First-principles data

formula; space group; theory; result
Pt₆Cu₅As; Immm; r2SCAN; density of states at the Fermi energy including spin-orbit interaction 0.39 per eV per atom
Sc3Ag4Sn4; Immm; r2SCAN; density of states at the Fermi energy including spin-orbit interaction 0.26 per eV per atom
SnN₂Te₂; C2/m; r2SCAN+rVV10; density of states at the Fermi energy including spin-orbit interaction 0.21 per eV per atom
Ti₃Rh₂Ir; P4/mmm; r2SCAN; "density of states at the Fermi energy including spin-orbit interaction 0.72 per eV per atom; cohesive energy including spin-orbit coupling 5.98 eV atom⁻¹"
Ba₂BiMnTe₅; Cmc2₁; r2SCAN+rVV10; density of states at the Fermi energy including spin-orbit interaction 0.34 per eV per atom
Hf₂Ir₅Pt; Pbam; r2SCAN; "density of states at the Fermi energy including spin-orbit interaction 0.52 per eV per atom; cohesive energy including spin-orbit coupling 7.04 eV atom⁻¹"
Mg₂HfRh₃; P-3m1; r2SCAN; "density of states at the Fermi energy including spin-orbit interaction 0.25 per eV per atom; cohesive energy including spin-orbit coupling 5.01 eV atom⁻¹"
GdHfN₂; R-3m; r2SCAN; density of states at the Fermi energy including spin-orbit interaction 0.24 per eV per atom
Bi2Rh2O7; Fd-3m; r2SCAN; density of states at the Fermi energy including spin-orbit interaction 0.46 per eV per atom
InGa₆Sn₂; C2/m; r2SCAN; density of states at the Fermi energy including spin-orbit interaction 0.36 per eV per atom
Hf2TiNiPd3As4; Pm; r2SCAN; density of states at the Fermi energy including spin-orbit interaction 0.11 per eV per atom
Ba₂AuZnSn₂; P-6m2; r2SCAN; density of states at the Fermi energy including spin-orbit interaction 0.55 per eV per atom
Ag₂ScTe₃; C2/m; r2SCAN+rVV10; density of states at the Fermi energy including spin-orbit interaction 0.37 per eV per atom
CaMnIrGe₂; I-4m2; r2SCAN; density of states at the Fermi energy including spin-orbit interaction 0.41 per eV per atom
SrAu₂Zn₃; P6/mmm; r2SCAN; density of states at the Fermi energy including spin-orbit interaction 0.41 per eV per atom
SrZrPt₂; P4/mmm; r2SCAN; density of states at the Fermi energy including spin-orbit interaction 0.54 per eV per atom
Ca₂GaBi₄; I4/mmm; r2SCAN+rVV10; density of states at the Fermi energy including spin-orbit interaction 0.39 per eV per atom
Hf2FeGe; P21/m; r2SCAN; density of states at the Fermi energy including spin-orbit interaction 0.45 per eV per atom
Ca₆PtAs₂; P-62m; r2SCAN+rVV10; density of states at the Fermi energy including spin-orbit interaction 0.45 per eV per atom
Mn₅Ni₈Sn₃; R-3m; r2SCAN; density of states at the Fermi energy including spin-orbit interaction 0.57 per eV per atom
La4GaSbN; Cmcm; r2SCAN+rVV10; density of states at the Fermi energy including spin-orbit interaction 0.71 per eV per atom
Ca₈Sb₅Te; I-4; r2SCAN+rVV10; density of states at the Fermi energy including spin-orbit interaction 0.39 per eV per atom
LaIr₃Sn₂; P6/mmm; r2SCAN; density of states at the Fermi energy including spin-orbit interaction 0.42 per eV per atom
WCrNiIr; Pmmm; r2SCAN; "density of states at the Fermi energy including spin-orbit interaction 0.47 per eV per atom; cohesive energy including spin-orbit coupling 5.59 eV atom⁻¹"